Calculated properties

According to DFT-PBE, HfMoN<sub>2</sub> (P-6m2, no. 187) has a unit cell volume (Z = 1) of 43.48 Å³ and a volume per atom of 10.87 Å³.
At the DFT-r2SCAN level, Ag<sub>3</sub>F<sub>8</sub>Fe (P1, no. 1) shows a cell volume of 197.2 Å³ and a number of formula units Z of 1.